Computed values

formula & space group & system & functional & result \\
\hline
Yb5Pb3 & P63/mcm & - & r2SCAN meta-GGA & mean interband ε2 from 800 to 2500 nm 19 \\
SrAl2SnO6 & P-3m1 & - & r²SCAN+D3(BJ) & mean electron mass 0.43 m_e \\
BaSr2Au4 & I-42d & - & r2SCAN meta-GGA & electrons per atom (filled shells, Ba 5p) 6.0; band centre from the Fermi level (filled shells, Ba 5p) -14.12 eV; electrons per atom (filled shells, Au 5d) 9.9; band centre from the Fermi level (filled shells, Au 5d) -4.52 eV \\
CaSc2Au3 & P4/mmm & - & rev-vdW-DF2 & energy of formation -0.86 eV/atom \\
Ca4MgTa3N8 & R-3m & - & r2SCAN meta-GGA & absorption of a small sphere in water (400 to 700 nm) 5.3 μm²/μm³; absorption of a small sphere in water (700 to 1350 nm) 15 μm²/μm³ \\
SiGe & R3 & neutral missing Si atom (v_Si) (next to 2 Ge and 2 Si), Si-rich environment, 32 atoms per supercell & MACE-MPA-0 (machine-learned potential) & defect formation energy 1.30 eV \\
Sr8CaCu4Re3O24 & Pm-3m & - & r²SCAN+U & other spins edge below the valence band top 0.03 eV; other spins edge above the conduction band bottom 0.21 eV \\
Al2TeSe4 & I4/m & at 600 K & r²SCAN+rVV10 & median free path (heat carriers) 26 nm; median speed (heat carriers) 2.0 km/s; median lifetime (heat carriers) 11 ps \\
Zr4PdAu & P4/mmm & - & r2SCAN meta-GGA & shear modulus 47.3 GPa; Young's modulus 126 GPa; Poisson ratio 0.34; density 8.98 g/cm³; hydrostatic bulk modulus 128 GPa; universal anisotropy index 1.2 \\
Lu5NiPb3 & P63/mcm & - & r2SCAN meta-GGA & states at the Fermi level per eV per atom of its element (Lu 5d) 0.85; states at the Fermi level per eV per atom of its element (Lu 4f) 0.002; states at the Fermi level per eV per atom of its element (Ni 3d) 0.38; states at the Fermi level per eV per atom of its element (Pb 6s) 0.021; states at the Fermi level per eV per atom of its element (Pb 6p) 0.20 \\
KZnMnCl5 & C2/c & - & r²SCAN+U+rVV10 & energy above hull 9 meV/atom; density 2.76 g/cm³ \\
LaPt2Ag3 & P6/mmm & - & DFT (PBEsol) & density of states within about 0.2 eV of the Fermi level 0.257 states/eV per atom; shear modulus (Hill average) 49.66 GPa; Young's modulus (Hill average) 132.3 GPa; elastic constant C11 196.9 GPa; elastic constant C12 107.5 GPa; elastic constant C13 85.21 GPa \\